First-principles data

## Au3Sb (space group Pmmn, No. 59)
GGA-PBEsol results
volume of the conventional unit cell (Z = 2): 151.9 Å³
volume per atom: 18.99 Å³

## Ni3Ge2 (space group R-3m, No. 166)
r2SCAN+rVV10 results
unit cell volume (hexagonal axes, 30 atoms): 384.6 Å³
volume per atom: 12.82 Å³